Calculated properties

Q: What does r²SCAN give for Gd2Ni2Cu (space group Immm)?
A: The Cu 3d orbital occupancy per atom is 9.7 and the centroid of the occupied Cu 3d PDOS (EF = 0) is -3.15 eV.

Task: estimate the r²SCAN result for Ag2CoSnS4 (space group I-42m) (-1.6% biaxial strain in the (100) plane).
Answer: frequency of the highest optical mode at Γ in the computed cell 342.6 1/cm, max. atomic spin moment ms 2.362 μB, E_strain 1.798 meV/atom and ⟨σ∥⟩ (tension positive) -0.806 GPa

Task: estimate the r²SCAN result for Pd5Pt4Ga4 (space group I4/m).
Answer: average Bader volume of Pd 15.8 Å³, average Bader volume of Pt 17.7 Å³ and average Bader volume of Ga 10.7 Å³

Q: What does r²SCAN give for Hf2TiPd4Sb4 (space group I-42m) (remark: signs depend on the cell's orientation)?
A: The r41 Pockels coefficient is 1.17 pm/V and the r63 Pockels coefficient is 1.12 pm/V.

Task: estimate the r²SCAN+SOC result for valence-band holes in BaAlTaO5 (space group C2/c).
Answer: Seebeck coefficient (1e+18 cm⁻³ doping, 900 K) 820 uV/K, Seebeck coefficient (1e+19 cm⁻³ doping, 900 K) 622 uV/K, Seebeck coefficient (1e+20 cm⁻³ doping, 900 K) 424 uV/K and Seebeck coefficient (1e+21 cm⁻³ doping, 900 K) 226 uV/K

Task: estimate the r²SCAN and HSE06 result for BiCuF6 (space group R-3).
Answer: ε∞ 3.86, lattice contribution to the permittivity ε_latt 7.42, n 1.97, optical birefringence 0.093, reflectivity below the band gap 0.106 and electronic polarisability 13.4 Å³ per formula unit

Task: estimate the r²SCAN result for B2SeS2 (space group I41md).
Answer: C11 207 GPa, C12 20.1 GPa, C13 27.0 GPa, C33 138 GPa, C44 69.3 GPa and C66 45.7 GPa

Q: What does r²SCAN+U+rVV10 shifted to the HSE06 gap give for CsMn2Br6 (space group C2/m)?
A: The refractive index extrapolated to infinite wavelength is 2.60, the ε∞ is 6.74, the refractive index n (λ = 589 nm) is 1.96, the long-wavelength Δn is 1.255, the 589 nm birefringence is 0.682 and the direct absorption edge (α = 1 μm⁻¹) is 0.58 eV.

Q: What does HSE give for a neutral Al vacancy (VAl) (8-fold site) in Ru2NiAl2 (space group I4mm) (25-atom simulation cell, with respect to the elemental phases) (remark: doubtful: it includes the strain energy of another functional's geometry)?
A: The defect formation enthalpy ΔHf is 4.78 eV.

Task: estimate the r²SCAN+U result for TiVO4 (space group Pmn21).
Answer: specific heat cv at 298 K 0.669 J g⁻¹ K⁻¹

Q: What does r²SCAN+rVV10 give for RaAgAmS3 (space group C2/m)?
A: The average Bader charge of Ag is 0.39 e, the average Bader charge of Ra is 1.50 e, the average Bader charge of Am is 1.73 e and the average Bader charge of S is -1.20 e.

Task: estimate the r²SCAN result for Pb2ScBiSn2O9 (space group Cmmm).
Answer: calculated bandgap energy 2.37 eV

Q: What does r²SCAN+rVV10 give for a film of cubic ceria(110) on tetragonal copper gallium sulfide (110)?
A: The work of separation is 1.34 J/m², the smallest cross-interface atomic separation is 1.85 angstrom and the interface dipole (ID) is -2.33 eV.

Q: What does r²SCAN give for Sr2MgCu6Zn (space group C2/m)?
A: The magnitude of CQ(Mg) is 14.1 MHz, the highest nuclear quadrupole resonance frequency of magnesium is 4.22 MHz, the EFG tensor eigenvalue Vzz for Zn is -7.53 ×10²¹ V/m², the ηQ(Zn) is 0.04, the magnitude of CQ(Zn) is 22.2 MHz and the highest nuclear quadrupole resonance frequency of zinc is 6.66 MHz.

Q: What does r²SCAN give for Ag2B2Se3S (space group C2) (at 300 K)?
A: The κ_lat (a axis) is 0.78 W/m·K, the b-direction phonon thermal conductivity kph is 1.0 W/m·K and the κ_lat (c axis) is 0.96 W/m·K.

Task: estimate the r²SCAN result for Sn3Si2 (space group R-3m).
Answer: average DOS within approximately ±0.2 eV of the Fermi level 0.029 states/eV per atom